- rhombohedral Ge1 Si7 (#160): PET-OMat-S (machine-learned potential) conventional cell volume (hexagonal axes) 498.4 Å³, number of formula units Z 3
- cubic Ag1 Pd4 Y1 (#216): GGA-PBEsol volume of the conventional unit cell (24 atoms) 408.4 Å³, volume per atom 17.02 Å³
- 1T-NbS2: r2SCAN+D3(BJ) unit-cell volume 58.00 Å³, number of formula units Z 1
- cubic Mg2Ge: GGA-PBEsol conventional cell volume (Z = 4) 257.5 Å³
- tetragonal B2 F2 O5 Sc2 (#121): r²SCAN cell volume V 255.9 Å³, number of atoms in the cell 22
- Ca1 O1: GGA-PBE cell volume V (Z = 4) 112.6 Å³
- KPO3 (Pbcm): r²SCAN volume of the conventional unit cell (20 atoms) 279.6 Å³, volume per atom 13.98 Å³
- orthorhombic Pd2 Ta1 (#71): LDA unit cell volume 89.78 Å³, number of atoms in the cell 6
- Ru3As2 (P21/m): r2SCAN+rVV10 unit-cell volume 145.0 Å³, number of formula units Z 2, volume per atom 14.50 Å³
- rhombohedral As1 P3 (#146): r2SCAN+D4 unit-cell volume (hexagonal axes) 243.0 Å³, number of atoms in the cell 12
- LaPb2Bi2 (R-3m): r²SCAN cell volume V (hexagonal axes, 15 atoms) 547.5 Å³
- monoclinic InSe: rVV10 unit cell volume 223.7 Å³, number of formula units Z 4, volume per atom 27.96 Å³
- tetragonal Cu1 Ga2 Ti2 Zr1 (#139): r2SCAN+D3(BJ)-ATM volume of the conventional unit cell (24 atoms) 379.6 Å³
- RuOs3Te4Se4 (C2/m): r²SCAN volume of the conventional unit cell (Z = 2) 507.0 Å³
- monoclinic Al1 N4 Sc2 Y1 (#10): SevenNet-l3i5 (machine-learned potential) volume of the unit cell 94.62 Å³, number of atoms in the cell 8
- tetragonal O6 Rb1 Sc1 Ta2 (#121): r²SCAN unit-cell volume (Z = 2) 247.9 Å³, volume per atom 12.40 Å³
- rhombohedral Be1 Hg3 S3 Te1 (#160): GAM (remark: doubtful: this method may have relaxed the cell to another structure than the given one) unit cell volume (hexagonal axes) 675.0 Å³, number of atoms in the cell 24, volume per atom 28.13 Å³
- monoclinic Fe1 Ga1 O3 (#11): r2SCAN+U cell volume V 216.8 Å³, number of atoms in the cell 20
- Rb2ThTe3 (C2/m): r2SCAN+rVV10 cell volume V 992.9 Å³, number of atoms in the cell 24
- orthorhombic Cu1 O2 Pb1 (#74): r²SCAN unit cell volume 226.9 Å³, number of formula units Z 4
- orthorhombic LaTiO3 (Pnma): r2SCAN+U volume of the conventional unit cell 252.2 Å³, number of atoms in the cell 20
- orthorhombic C1 Mo3 Si1 (#63): PET-OMAD-S (machine-learned potential) unit-cell volume (Z = 4) 256.1 Å³
- HfAs (Cmcm): GGA-PBEsol unit cell volume (Z = 12) 451.6 Å³, volume per atom 18.82 Å³
- tetragonal La2 N3 O1 Ta1 (#107): GGA-PBEsol unit cell volume 204.8 Å³, number of formula units Z 2, volume per atom 14.63 Å³